## Ti4AuIn3 in P4/mmm, #123
GGA-PBEsol results
unit cell volume (Z = 1): 143.2 Å³